Formula  Case  Method  Remark  Standard deviation of the (-1/-2) trap level above E_V among sites [eV]  Standard deviation of the (0/-2) trap level above E_V among sites [eV]
amorphous Ta2O5  Lu on Ta's site  HSE06  this method failed its lab check; a learned potential made the glass  0.46  0.36